First-principles data

| formula | space group | case | method | remark | result |
|---|---|---|---|---|---|
| Hf3Rh4Cu | Pmmm | - | r2SCAN | - | permittivity at 633 nm (ε1) 11; permittivity at 633 nm (ε2) 21 |
| LiRbHgTe | F-43m | - | r2SCAN | - | calculated band gap 1.86 eV |
| Sc3Mg6Ag | P2_1/m | - | r2SCAN | - | nearest neighbours (Mg–Ag) 2.85 Å; nearest neighbours (Mg–Mg) 2.97 Å; nearest neighbours (Sc–Mg) 3.01 Å |
| melt-quenched amorphous boron-carbon-nitrogen (55 at.% B, 33 at.% C and 12 at.% N, ρ = 3.109 g/cm³) | - | - | r2SCAN+rVV10 | a learned potential made the glass; the glass is under strong stress | harmonic heat capacity (100 K) 0.0945 J/(g K); harmonic heat capacity (150 K) 0.251 J/(g K); harmonic heat capacity (200 K) 0.446 J/(g K); harmonic heat capacity (250 K) 0.649 J/(g K); harmonic heat capacity (300 K) 0.842 J/(g K); harmonic heat capacity (400 K) 1.17 J/(g K) |
| Sr2SeF2 | I4/mmm | - | PET-MAD-S 1.6+D3(BJ) (machine-learned potential) | - | formation energy -3.53 eV/atom |
| Pt4Cd | R-3m | - | PBEsol | - | lowest optical phonon at the zone centre (negative if imaginary) 40.30 cm⁻¹ |
| SrTi2O5 (010) | Cmcm | terminated by 2 O, with Sr beneath, from the bulk band edges | HSE06 | - | surface electron affinity 2.87 eV |
| La2Rh2Pd4B | P4/mmm | - | r2SCAN | - | permittivity at 633 nm (ε1) 17; permittivity at 633 nm (ε2) 28 |
| CaBi2O4 | C2/c | Bi interstitial (Bi(i)) | DD-RSH-CAM | - | transition level above valence band (+3/+2) 2.84 eV; transition level below conduction band (+3/+2) 1.73 eV; transition level above valence band (-1/-3) 3.90 eV; transition level below conduction band (-1/-3) 0.67 eV |
| W2B(001) on top of Zr5Al3C(10-10) | - | - | r2SCAN+rVV10 | - | work of separation 4.52 J/m²; shortest distance across 2.59 Å; contact potential 0.453 eV |
| ZrBi2 | Pnnm | - | r2SCAN+rVV10 | - | density 10.47 g/cm³; energy above competing phases -29 meV/atom; cohesive energy 4.05 eV/atom; states at Fermi level 0.21 per eV per atom |
| Mg2Cu5Zn | P4/mmm | - | r2SCAN | - | mean Bader basin volume (Mg) 5.3 Å³; mean Bader basin volume (Cu) 16.1 Å³; mean Bader basin volume (Zn) 15.0 Å³ |
| TiC(100) on top of TaAs(001), coincidence cell 3 | - | - | r2SCAN+rVV10 | - | shortest distance across 2.19 Å |
| CoSi2 contact to c-BN(001) | - | - | r2SCAN with HSE06 band edges | this method failed its lab check | electron barrier 3.09 eV; hole barrier 2.70 eV |
| ordered YTe0.2S0.8 | C2/m | - | r2SCAN | - | reflectance (450 nm) 24 %; reflectance (550 nm) 54 %; reflectance (633 nm) 69 %; reflectance (650 nm) 71 % |
| SrB4S7 | Pmn2_1 | - | r2SCAN | - | elastic constant (C44) 46.0 GPa; elastic constant (C55) 56.1 GPa; elastic constant (C66) 54.8 GPa |
| CuMg2AlSe4 | I-42m | Zn substituting for Cu (ZnCu) | r2SCAN with HSE06 band edges | further charges may be stable | transition level above valence band (+1/-1) 2.60 eV; transition level below conduction band (+1/-1) 0.11 eV |
| RaMg2Sb2 | P-3m1 | - | r2SCAN+rVV10 | - | calculated least direct gap 1.79 eV; calculated band gap with spin-orbit coupling 1.01 eV |
| diamond cubic Si | Fd-3m | Al on Si's site next to In on Si's site | HSE06 | - | binding energy (positive if they attract) (Fermi level at the valence band's top) 0.89 eV; binding energy (positive if they attract) (Fermi level at mid-gap) -0.12 eV; binding energy (positive if they attract) (Fermi level at the conduction band's bottom) -0.73 eV; binding energy (positive if they attract) (between neutral defects) 0.89 eV |
| Y3RhO6 | R-3 | - | r2SCAN | - | field gradient Vzz (Y) -5.97 ×10²¹ V/m²; field gradient's asymmetry (Y) 0.66 |
| C15H10N2OS | P-1 | - | r2SCAN+rVV10 | - | mean Bader basin volume (C) 10.3 Å³; mean Bader basin volume (H) 6.3 Å³; mean Bader basin volume (O) 13.5 Å³; mean Bader basin volume (N) 24.0 Å³; mean Bader basin volume (S) 25.9 Å³ |
| copper vanadium telluride | P-43m | - | HSE06 | - | calculated least direct gap 1.40 eV; density 5.85 g/cm³; energy above competing phases 57 meV/atom |
| VFeCu | Cmcm | - | r2SCAN | - | interband ε2 (3 eV) 19; interband ε2 (5 eV) 8.5 |
| thallium(I) oxide | R-3m | isolated sheet, number of layers: 4 | PET-MAD-S 1.6+D3(BJ) (machine-learned potential) | - | cleavage energy 0.36 J/m2 |